Computed values

La2Ag2Sn3 (P2_1/m), neutral vacancy on the Sn sublattice (6-fold site), 28-atom simulation cell | SG4 | DOS within ~0.4 eV of EF 0.398 states/eV per atom
Ni2TiSi2O8 (P2_1/c) | r2SCAN+U | compression modulus 118 GPa